Calculations on cubic LiPdAl2 [Fm-3m] with DFT-LDA yield a unit cell volume (Z = 4) of 215.8 Å³.